DFT results

We ran r2SCAN+U on ScFeLi$_2$O$_4$ in Imma, No. 74 and found that its volume of the unit cell (Z = 4) is 308.8 Å³. When TmCu3S3 in R-3 is calculated with r2SCAN, the volume of the unit cell (hexagonal axes, 42 atoms) is 717.4 Å³. When HgCd$_2$SSe$_2$ in P$\bar{3}$m1, No. 164 is calculated with PET-OMAD-S (machine-learned potential), the volume of the unit cell is 129.8 Å³, the number of formula units Z is 1 and the volume per atom is 21.62 Å³. When Na$_2$CoAsO$_7$C in P2$_1$/m, No. 11 is calculated with r2SCAN+U, the volume of the unit cell (24 atoms) is 296.9 Å³.